DFT results

## YTaFe2 (P4/mmm)
r2SCAN results
nearest-neighbour Fe–Fe distance: 2.52 angstrom
distance between the nearest tantalum and iron atoms: 2.63 angstrom
distance between the nearest yttrium and iron atoms: 3.10 angstrom

## Rh6Sn5Bi (P21/m), (001) surface
r2SCAN results
surface energy per unit area: 1.1 J m⁻²

## cubic SrF2 (Fm-3m)
derived from diffusion Monte Carlo on cohesion (with LDA's fixed nodes) and from the RPA on formation and cohesion (on r2SCAN's orbitals) results
RPA underbinding in the cohesive energy: 0.19 eV atom⁻¹

## TlZnRuF6 (Imma), 99Ru Mössbauer spectrum
r2SCAN results
chemical isomer shift of Ru relative to ruthenium metal: -0.76 mm/s
Ru quadrupole coupling constant: -1.72 mm/s
ruthenium electric field gradient (Vzz): -22.2 ×10²¹ V/m²
asymmetry parameter η of the Ru EFG tensor: 0.27

## Sc4Pd3Sn (R-3m)
r2SCAN results
number of 3d electrons per scandium atom in filled states: 1.8
centroid of the occupied Sc 3d PDOS (EF = 0): -2.32 eV
number of 4d electrons per palladium atom in filled states: 9.3
centroid of the occupied Pd 4d PDOS (EF = 0): -3.63 eV
number of 5s electrons per tin atom in filled states: 1.4
centroid of the occupied Sn 5s PDOS (EF = 0): -8.08 eV

## BaSrMgBi2 (Cmc2_1)
r2SCAN+SOC results
remark: The undoped crystal's own electrons and holes change the coefficient by 10 μV/K or more up to 10¹⁹ per cm³ at 600 K and up to 10¹⁹ at 900 K, and the second set's often at heavier doping and lower temperature too. Those values, of which some even have their sign reversed, hang on the gap, and on giving electrons and holes the same relaxation time. r2SCAN usually makes a gap too narrow. HSE06 gives these bands a gap of 0.32 eV
thermopower S (undoped, T = 300 K): 35 μV K⁻¹
thermopower S (undoped, T = 600 K): -22 μV K⁻¹
thermopower S (undoped, T = 900 K): -32 μV K⁻¹

## Y2TeSe2 (Immm)
r2SCAN+rVV10 results
n-type DOS effective mass: 0.53 mₑ
effective conduction band density of states (300 K): 9.7e+18 cm⁻³
ΔE to next CB: 0.77 eV
effective mass (holes): 0.59 mₑ
effective hole mass for density of states calculations: 1.4 mₑ
VB effective density of states at 300 K: 4.2e+19 cm⁻³

## BiIn3Br6 (P2_1/c)
r2SCAN+rVV10 results
average Bader volume per Bi atom: 22.0 Å³
average Bader volume per In atom: 30.4 Å³
average Bader volume per Br atom: 38.0 Å³